Computed values

r2SCAN+rVV10 predicts that Sr6PdPt (Amm2) (remark: metallic, and in good metals electrons carry most of the heat) has a Pugh ratio (K/G) of 1.82, a longitudinal wave velocity of 2.85 km s⁻¹, a shear sound velocity of 1.61 km s⁻¹, an average sound velocity of 1.79 km s⁻¹, a Debye temperature (ΘD) of 158 K and a glass limit of κ_lat of 0.30 W m⁻¹ K⁻¹.

r²SCAN predicts that monoclinic Ga2Y2Zn (C2/m) has a net magnetic moment μ of 0.1 μB/atom.

r²SCAN gives hexagonal Al3CuMg3Si2 (P-62m) a hyperbolic spectral bandwidth Δ(ħω) of 0.00 eV and an average interband ε₂ between 800 and 2500 nm of 26.

r²SCAN gives orthorhombic Cu3In4N5Sr8 (Immm) a G of 29 GPa and an elastic modulus (E) of 74 GPa.

HSE06 predicts that monoclinic double perovskite NbO6ScSr2 (10-1) (top layer O, then O and O, from the bulk band edges) has an E_vac − E_VBM of 7.2 eV.

HSE06 predicts that trigonal CuRh2 (P-3m1) has an electronic density of states near the Fermi level (within about 0.2 eV) of 0.713 states/eV per atom and a mean Fermi velocity ⟨vF⟩ of 5.359 10⁵ m/s.

r2SCAN+rVV10 gives monoclinic C3N2Y6 (C2/m) a ΔHf of -1.0 eV/atom.

r²SCAN gives rhombohedral Fe7Th2 (R-3m) a DOS at EF of 0.76 per eV per atom.

r²SCAN gives trigonal ordered Zr0.5Ti1.5InN (P3m1) a real permittivity ε′ at 633 nm of 1.6 and an ε2 at 633 nm of 22.

r²SCAN predicts that tetragonal Ba5GaSi2 (I4/mcm) has a zz component of the Ga electric-field-gradient tensor in its principal axis system of -5.34 ×10²¹ V/m², a gallium electric field gradient (EFG) asymmetry parameter of 0.00, a magnitude of the Ga quadrupole coupling constant of 22.1 MHz, a frequency of the uppermost Ga NQR line of 11.0 MHz, a zz component of the Si electric-field-gradient tensor in its principal axis system of 1.96 ×10²¹ V/m² and a silicon electric field gradient (EFG) asymmetry parameter of 0.09.

PET-OMat-S (machine-learned potential) predicts that monoclinic HLiSn (P21/m) has an atomic volume of 17 Å³/atom.

r²SCAN predicts that Ti(SO4)2 (R3) has an electron DOS effective mass of 17 m0, an effective conduction band density of states (300 K) of 1.7e+21 cm⁻³, an energy difference between the first and second conduction bands of 0.00 eV, an effective hole mass of 18 m0, a hole DOS effective mass of 16 m0 and a 300 K effective density of valence-band states NV of 1.6e+21 cm⁻³.